r2SCAN+U run on CuInF5 (C2/c) finished: electrons per atom (filled shells, F 2p) = 5.6, band centre from the valence band top (filled shells, F 2p) = -2.64 eV
r2SCAN+rVV10 run on C18H16ClNO (No. 4) finished: electrons per atom (filled shells, N 2p) = 3.2, band centre from the valence band top (filled shells, N 2p) = -4.25 eV, electrons per atom (filled shells, Cl 3p) = 5.1, band centre from the valence band top (filled shells, Cl 3p) = -3.24 eV
DFT (r2SCAN) run on tantalum vanadium gallium carbide Ta4V2Ga3C3 (No. 15) finished: electrons per atom (filled shells, Ga 4p) = 2.3, band centre from the Fermi level (filled shells, Ga 4p) = -3.53 eV, electrons per atom (filled shells, C 2p) = 3.3, band centre from the Fermi level (filled shells, C 2p) = -5.10 eV
DFT (r2SCAN) run on RbScSe2O8 (No. 147) finished: electrons per atom (filled shells, O 2p) = 4.9, band centre from the valence band top (filled shells, O 2p) = -1.92 eV